Computed values

hybrid DFT (HSE06) predicts that Cs3MnO4 in No. 121 has a cell volume V of 387.7 Å³ and a number of formula units Z of 2.
hybrid DFT (HSE06) gives MoZrCrRu in No. 99 a volume of the unit cell (Z = 1) of 61.09 Å³ and a volume per atom of 15.27 Å³.
PET-OMAD-S (machine-learned potential) gives VW2 in Fmmm a unit-cell volume (Z = 4) of 178.3 Å³.
DFT (r2SCAN) gives CaMnPtGe2 in No. 129 a unit cell volume of 191.4 Å³, a number of formula units Z of 2 and a volume per atom of 19.14 Å³.
r2SCAN+rVV10 gives YMgI5 in No. 10 a volume of the conventional unit cell of 1107 Å³, a number of atoms in the cell of 28 and a volume per atom of 39.52 Å³.
r2SCAN+rVV10 gives MnCuZn6 in No. 123 a unit-cell volume (Z = 1) of 106.5 Å³.
DFT (r2SCAN) gives Sc3Zr in No. 194 a unit-cell volume of 194.4 Å³, a number of formula units Z of 2 and a volume per atom of 24.30 Å³.
r2SCAN+rVV10 predicts that Sr4OsO6Cl in No. 123 has a volume of the conventional unit cell (Z = 1) of 220.0 Å³.
AM05 predicts that euclase (BeAlSiO4(OH)) has a volume of the conventional unit cell of 315.7 Å³, a number of formula units Z of 4 and a volume per atom of 8.770 Å³.
DFT (r2SCAN) gives LiCdHgGaTe4 in No. 82 a unit cell volume (16 atoms) of 523.4 Å³.
DFT (r2SCAN) gives EuZn2P2 in P-3m1 a unit-cell volume of 98.35 Å³, a number of formula units Z of 1 and a volume per atom of 19.67 Å³.
DFT (r2SCAN) predicts that Fe6Zn5 in C2/m has a unit-cell volume of 572.0 Å³ and a number of formula units Z of 4.
SevenNet-l3i5 (machine-learned potential) gives Ba2PVN4 in No. 99 a volume of the conventional unit cell (Z = 1) of 124.1 Å³.
DFT (r2SCAN) predicts that LiMgScTeO6 in R3 has a unit cell volume (hexagonal axes) of 327.9 Å³ and a number of atoms in the cell of 30.
DFT (r2SCAN) gives TiSiO4 in I-4 a unit cell volume of 241.8 Å³, a number of atoms in the cell of 12 and a volume per atom of 20.15 Å³.
DFT (r2SCAN) predicts that Ti5Sb in P-62m has a conventional cell volume (6 atoms) of 106.3 Å³.
TPSS predicts that BaSr3O4 in Cmmm has a unit-cell volume of 294.2 Å³ and a number of atoms in the cell of 16.
PET-OMat-S (machine-learned potential) gives PbCdSeTe in No. 160 a conventional cell volume (hexagonal axes, Z = 3) of 351.8 Å³.
DFT-PBEsol predicts that Ag7Cu in No. 65 has a volume of the unit cell (Z = 2) of 256.6 Å³.
rVV10 gives Sb4O2S2TeSe in Cm a conventional cell volume (Z = 2) of 497.8 Å³ and a volume per atom of 24.89 Å³.
hybrid DFT (HSE06) gives Cu2GaBSe4 in No. 82 a conventional cell volume (16 atoms) of 312.2 Å³ and a volume per atom of 19.51 Å³.
TM predicts that Cr3Si-type Ta3Pt has a conventional cell volume of 136.5 Å³, a number of atoms in the cell of 8 and a volume per atom of 17.07 Å³.
DFT (r2SCAN) gives Ta5Mn4P4 in No. 87 a volume of the unit cell of 352.6 Å³ and a number of formula units Z of 2.
SevenNet-l3i5 (machine-learned potential) gives B5N2P2As in No. 8 (remark: doubtful: it relaxed to a cell whose proportions differ from the given one's by over 8%) a unit cell volume (20 atoms) of 184.5 Å³.
SevenNet-l3i5 (machine-learned potential) predicts that Mg3ZnS4 in No. 8 has a unit cell volume of 358.6 Å³, a number of formula units Z of 2 and a volume per atom of 22.41 Å³.
DFT (r2SCAN) predicts that Rh2AuSn in No. 225 has a unit cell volume (16 atoms) of 257.0 Å³.
DFT-PBEsol predicts that La2AlSi2 in No. 71 has a cell volume V of 226.9 Å³, a number of formula units Z of 2 and a volume per atom of 22.69 Å³.
r2SCAN+D3(BJ) gives MgCdZn2Se4 in No. 156 a cell volume of 197.5 Å³ and a number of atoms in the cell of 8.
HSE06+D3 gives C54-titanium disilicide a cell volume (Z = 8) of 316.1 Å³ and a volume per atom of 13.17 Å³.
PET-OMat-S (machine-learned potential) gives ZrSi3C2Ge2 in No. 160 a unit cell volume (hexagonal axes) of 365.8 Å³ and a number of formula units Z of 3.
DFT (r2SCAN) predicts that Ni3GeN in No. 221 has a unit cell volume of 54.05 Å³, a number of formula units Z of 1 and a volume per atom of 10.81 Å³.
r2SCAN+rVV10 predicts that Tl3InS2 in No. 156 has a conventional cell volume (6 atoms) of 170.0 Å³.